First-principles data

We ran DFT (PBEsol) on Na2SiSe3 (space group Cmc21) and found that its cell volume V is 660.6 Å³ and its number of atoms in the cell is 24. When wurtzite InP is calculated with Vashishta (force field), the cell volume V (4 atoms) is 103.4 Å³.